| Compound | Space group | System | Theory | Remark | Result |
|---|---|---|---|---|---|
| Al11GeZr4 | Pmmm | - | DFT (r2SCAN) | - | states at the Fermi level 0.29 per eV per atom |
| CPSb2Ta4 | P-3m1 | - | PET-OMat-S (machine-learned potential) | - | lowest optical phonon at the zone centre (negative if imaginary) 59.34 cm⁻¹ |
| MgGa4O7 | C2/c | at 3 GPa | DFT (r2SCAN) | - | lowest optical phonon at the zone centre (negative if imaginary) 69.71 cm⁻¹; mean electronic relative permittivity 3.211; long-wavelength refractive index (mean over directions) 1.792 |
| monoclinic zirconia | - | sulfur atom occupying an oxygen lattice site, 4e (0.43, 0.17, 0.66), under optimal growth conditions for forming this defect | r²SCAN with HSE06 band edges | further charges may be stable | formation energy with Fermi level in mid gap 2.10 eV |